r²SCAN gives Au2InAl (P21/m, #11) a spectral reflectance R(λ) at 450 nm of 74 %, a spectral reflectance R(λ) at 550 nm of 71 %, a spectral reflectance R(λ) at 633 nm of 73 % and a spectral reflectance R(λ) at 650 nm of 74 %.